vdW-DF-cx predicts that Cu$_2$LiLu [Fm$\bar{3}$m] has a cell volume V (16 atoms) of 259.4 Å³ and a volume per atom of 16.21 Å³.

GGA-PBEsol gives O$_6$Pb$_4$Zr [R$\bar{3}$c] a cell volume V (hexagonal axes) of 1071 Å³ and a number of formula units Z of 6.

r²SCAN predicts that Cl$_3$CsSc [P6$_3$/mmc] has a cell volume V of 291.9 Å³ and a number of formula units Z of 2.

rev-vdW-DF2 gives Ge$_2$SeTe [Pmn2$_1$] a cell volume V of 206.3 Å³ and a number of atoms in the cell of 8.

GGA-PBEsol gives Al$_4$As$_3$GaP$_2$ [Cm] a cell volume V of 436.9 Å³ and a number of formula units Z of 2.

rigid-ion Morse (force field) gives Ge$_2$O$_6$Sn [C222] a cell volume V (18 atoms) of 345.7 Å³ and a volume per atom of 19.20 Å³.

HSE predicts that Ag$_2$SSe$_3$SnZn [Cm] has a cell volume V (Z = 2) of 411.6 Å³ and a volume per atom of 25.73 Å³.

r2SCAN+D3(BJ) predicts that S$_2$SbY$_3$ [Immm] has a cell volume V of 284.3 Å³ and a number of atoms in the cell of 12.

GGA-PBEsol predicts that CoPdPt$_4$ [P4/mmm] has a cell volume V (6 atoms) of 85.48 Å³.

PET-OMAD-S (machine-learned potential) predicts that Cu3Sc2GaO6 [C2/m] has a cell volume V (24 atoms) of 288.5 Å³.

PET-MAD-S 1.6 (machine-learned potential) gives CuMo [Pmmn] a cell volume V of 56.16 Å³ and a number of formula units Z of 2.

r²SCAN gives B1 ClCs a cell volume V (Z = 4) of 343.3 Å³ and a volume per atom of 42.92 Å³.